Computed values

Within PBE, cubic CoRh (Pm-3m) is found to have a magnetic moment per formula unit of 3.14 μB.
full-Heusler SnMnNi2 was studied in PBE, where its magnetic moment per formula unit equals 4.06 μB.
trigonal Y2CaSr6O9 (P-31m) was studied in r²SCAN+rVV10, where its magnetic moment per formula unit equals 0.00 μB.
cubic BiAuCa2 (Fm-3m) was studied in PBE, where its magnetic moment per formula unit equals 0.00 μB.
K2Cu2SnTe4 (Ibam) was studied in r²SCAN+rVV10, where its magnetic moment per formula unit equals 0.00 μB.
Within r²SCAN+rVV10, PdCuH (P4/mmm) is found to have a magnetic moment per formula unit of 0.00 μB.
monoclinic Ti6Sr2O13 (C2/m) was studied in r2SCAN, where its magnetic moment per formula unit equals 0.00 μB.
thortveitite-type Mn2P2O7 (C2/m) was studied in r²SCAN+U, where its magnetic moment per formula unit equals 0.00 μB.
Sc3AsTe (Pnma) was studied in r2SCAN, where its magnetic moment per formula unit equals 0.00 μB.
Within HSE06, triclinic Al8Mg8AsO8N7 (P1) is found to have a magnetic moment per formula unit of 0.00 μB.
hexagonal ZnKAs (P63/mmc) was studied in r²SCAN+rVV10, where its magnetic moment per formula unit equals 0.00 μB.
Within PBEsol, tetragonal Cr3GeN (P-421m) (remark: the magnetic order is undecided) is found to have a magnetic moment per formula unit of 0.48 μB.
tetragonal ZrRb2Br6 (I4/m) was studied in r²SCAN+rVV10, where its magnetic moment per formula unit equals 0.00 μB.
tetragonal OsNb2 (I4/mmm) was studied in r2SCAN, where its magnetic moment per formula unit equals 0.00 μB.
Within r²SCAN+rVV10, orthorhombic FeBaON (Cmcm) is found to have a magnetic moment per formula unit of 0.00 μB.
monoclinic Ti6Ge (C2/m) was studied in r2SCAN, where its magnetic moment per formula unit equals 0.00 μB.
Within r2SCAN, tetragonal Cu4CsSe4 (I4/m) is found to have a magnetic moment per formula unit of 0.00 μB.
Within r2SCAN, monoclinic ThP2O7 (P21) is found to have a magnetic moment per formula unit of 0.00 μB.
Within r2SCAN, monoclinic Mn2Te3 (P21/m) is found to have a magnetic moment per formula unit of 8.0 μB.
CrCdAlF6 (P312) was studied in r²SCAN+rVV10 (remark: doubtful: it relaxed to a cell whose proportions differ from the given one's by over 8%; another spin order may be lower), where its magnetic moment per formula unit equals 3.00 μB.
orthorhombic Gd2B3C2 (Cmmm) was studied in r2SCAN, where its magnetic moment per formula unit equals 0.00 μB.
trigonal Ti8LuLa7Sb8O48 (P312) was studied in HSE06, where its magnetic moment per formula unit equals 0.00 μB.
Within r2SCAN, NaGe3P3 (Pmc21) is found to have a magnetic moment per formula unit of 0.00 μB.
orthorhombic Fe2FrTe3 (Cmcm) was studied in r²SCAN+rVV10, where its magnetic moment per formula unit equals 0.00 μB.